DFT results

We ran OFR2 on Cd2ScN [R-3m, no. 166] (remark: doubtful: it includes the strain energy of another functional's geometry) and found that its ΔHf is 0.26 eV/atom.
When La3Cu3Zn8 [Immm, no. 71] is calculated with DFT-r2SCAN, the ΔHf is -0.28 eV/atom.